First-principles data

anti-ReO3 cuprous nitride ((110) in-plane biaxial strain of +1.6%) was studied in r2SCAN, where its energy relative to the unstrained cell equals 3.636 meV/atom and its mean in-plane stress, positive in tension equals 2.642 GPa. Within r2SCAN, Bi6Cr5Se16 (P-1) is found to have a sizes of spin moments (with spin-orbit coupling, Cr) of 2.89 μB and a net spin moment (with spin-orbit coupling) of 14.98 μB per formula unit. LuGG garnet was studied in r2SCAN, where its mean linear thermal expansion at 300 K equals 7.3 ppm/K, its mean linear thermal expansion from 300 to 1000 K equals 8.6 ppm/K, its fully quasi harmonic thermal expansion at 300 K equals 7.5 ppm/K, its mean Gruneisen parameter at 300 K equals 1.39, its thermal pressure at 300 K equals 3.9 MPa/K and its zero point swelling equals 0.69 % of volume. Ca3MnBr8 (R-3m) was studied in r2SCAN+U+rVV10, where its net magnetic moment equals 0.00 μB/atom. Within r2SCAN, Hf2MoN (Immm) is found to have a lowest optical phonon at the zone centre (negative if imaginary) of 108.6 cm⁻¹. alpha-carbon monoxide (P = 0.5 GPa) was studied in PET-OMat-S+D3(BJ) (machine-learned potential), where its lowest optical phonon at the zone centre (negative if imaginary) equals 93.93 cm⁻¹. PtSnSe (Pca21) (gap: HSE06, wavelength: 589, thickness: 500) was studied in r2SCAN+rVV10 with independent particles and HSE06's gap, at long wavelengths, where its long-wave refractive index by independent particles equals 4.34 and its long-wave birefringence by independent particles equals 0.057. Within r2SCAN+U+rVV10, CsFePuCl6 (C2) is found to have a site moments (Fe) of -3.61 μB and a site moments (Pu) of 4.70 μB. Within DD-RSH-CAM, a Bi-on-Se antisite (BiSe) in LaBi3Se6 (P21/m) (crystallographic site 2e, x/a = 0.57, y/b = 0.25, z/c = 0.4) is found to have a transition level above valence band (+1/0) of 0.18 eV, a transition level below conduction band (+1/0) of 1.41 eV, a transition level above valence band (0/-1) of 0.42 eV and a transition level below conduction band (0/-1) of 1.17 eV. Within r2SCAN, the (001) surface of Ca2MgWO6 (P21/c) (ending in 2 O over MgW, from the bulk band edges) is found to have a surface ionization energy of 6.93 eV. Within r2SCAN, ScAgInSn (Pmmm) is found to have a width of hyperbolic range of 0.00 eV and a mean interband ε2 from 800 to 2500 nm of 31. Within HSE03, Co3Pd2Ge3 (P3m1) (at the lattice parameters of Co3Pd2Ni3) is found to have a density of states within about 0.2 eV of the Fermi level of 0.299 states/eV per atom, a spin polarisation near the Fermi level of -14.55 % and a largest spin moment on one atom of 1.824 μB. Within r2SCAN, Y2Ge2O7 (yttrium digermanate) (P-1) is found to have an energy above hull of 31 meV/atom, a cohesive energy of 6.08 eV/atom and a density of 5.15 g/cm³. Within r2SCAN, Mn2FeGe (F-43m) is found to have a depth of absorption at 30.4 nm by TDDFT of 26.7 nm, a depth of absorption at 58.4 nm by TDDFT of 11.9 nm, a reflectance at 30.4 nm by TDDFT of 0.34 % and a reflectance at 58.4 nm by TDDFT of 13.5 %. Within r2SCAN, LuY3S4 (C2/m) is found to have a volume of 20.6 Å³/atom. N on O's site next to a vacancy of O in rhombohedral LaAlO3 (R-3c) was studied in r2SCAN, where its lowest energy found relative to the nearest pair (charge +1, 3.57 Å apart) equals 0.42 eV, its lowest energy found relative to the nearest pair (charge +1, 4.03 Å apart) equals 0.43 eV, its lowest energy found relative to the nearest pair (charge +1, 4.56 Å apart) equals 0.34 eV, its lowest energy found relative to the nearest pair (charge +1, 4.74 Å apart) equals 0.35 eV, its lowest energy found relative to the nearest pair (charge +1, 4.93 Å apart) equals 0.34 eV and its lowest energy found relative to the nearest pair (charge +1, 5.36 Å apart) equals 0.27 eV.